Calculated properties

compound; symmetry; functional; result
ZrTiPt2Si2; P-4m2; r2SCAN; "unit-cell volume 107.6 Å³; number of formula units Z 1"
WMo3S8; Pmm2; rev-vdW-DF2; "unit-cell volume 215.1 Å³; number of atoms in the cell 12"
NiAs-type IrSb; -; r2SCAN; volume of the unit cell (Z = 2) 78.16 Å³
AgZnVO4; I-4; LDA; "conventional cell volume 201.6 Å³; number of atoms in the cell 14; volume per atom 14.40 Å³"
TiSnF6; P1; r2SCAN; "unit cell volume (16 atoms) 234.7 Å³; volume per atom 14.67 Å³"
CoNiCu; P4/nmm; EAM (force field); "volume of the unit cell 67.86 Å³; number of formula units Z 2"
Zr2Cu2In; P4/mbm; r2SCAN; "unit cell volume 179.6 Å³; number of formula units Z 2"
Ca2LaPt2PdCd3; Amm2; optPBE-vdW; "unit cell volume 422.0 Å³; number of atoms in the cell 18; volume per atom 23.44 Å³"
delafossite copper gallium oxide; R-3m; PET-OMat-S+D3(BJ) (machine-learned potential); "cell volume (hexagonal axes) 133.3 Å³; number of formula units Z 3"
cubic zirconia; Fm-3m; PBEsol; unit cell volume (12 atoms) 129.1 Å³
WMoRuCo5; Amm2; PET-OMat-S (machine-learned potential); "unit cell volume 192.4 Å³; number of atoms in the cell 16; volume per atom 12.02 Å³"
SrInP; P4/nmm; r2SCAN+rVV10; "unit-cell volume (6 atoms) 171.5 Å³; volume per atom 28.58 Å³"
phospham (PN2H); P212121; r2SCAN+rVV10; volume of the conventional unit cell (16 atoms) 151.8 Å³
LaCd2SnGe; I4mm; HSE06; "cell volume 251.1 Å³; number of formula units Z 2; volume per atom 25.11 Å³"
AgCuSb; F-43m; PET-OMAD-S (machine-learned potential); "conventional cell volume 226.5 Å³; number of formula units Z 4; volume per atom 18.87 Å³"
CsZn2GaSe4; I222; TM; "unit cell volume 469.7 Å³; number of atoms in the cell 16"
Ba8Cu3Pd3Zn2; P1; HSE06; "unit cell volume 550.5 Å³; number of atoms in the cell 16"
KLi2Bi; Pmmn; optB88-vdW; "unit cell volume (8 atoms) 237.1 Å³; volume per atom 29.64 Å³"
LiInIr4O8; F-43m; PBE; "volume of the unit cell 701.4 Å³; number of formula units Z 4; volume per atom 12.52 Å³"
V4C3; Cmmm; r2SCAN; "conventional cell volume 138.2 Å³; number of atoms in the cell 14; volume per atom 9.870 Å³"
Sc4Si7; Fmm2; r2SCAN; cell volume V (Z = 4) 743.6 Å³
CsNaZnS2; C2/c; BLYP+D3(BJ); "unit cell volume (Z = 4) 512.5 Å³; volume per atom 25.62 Å³"
Nb2W3Mo4; P-3m1; r2SCAN; "cell volume 145.5 Å³; number of atoms in the cell 9"
Th3BiSb3; R3c; r2SCAN+rVV10; "conventional cell volume (hexagonal axes) 1278 Å³; number of formula units Z 6"
Ca4Rh7Bi6; Im-3m; r2SCAN; "unit cell volume (Z = 2) 716.0 Å³; volume per atom 21.06 Å³"
LaPb2; I41/amd; r2SCAN; "unit cell volume 747.6 Å³; number of atoms in the cell 24"
WSSe; P-6m2; r2SCAN+D3(BJ); volume of the unit cell (6 atoms) 115.2 Å³
Na3MnIn2; Fd-3m; PBE; unit-cell volume (96 atoms) 2533 Å³
silver zinc phosphate (AgZnPO4); I-4; r2SCAN+rVV10; "volume of the conventional unit cell 195.7 Å³; number of formula units Z 2; volume per atom 13.98 Å³"
cubic barium stannate; -; r2SCANh; "volume of the unit cell 69.85 Å³; number of formula units Z 1"
Hg2Cd2SeTe3; Fmm2; PBEsol; "cell volume 1053 Å³; number of formula units Z 4"
Sn3ZnO4; P4mm; LDA; unit cell volume (Z = 1) 130.4 Å³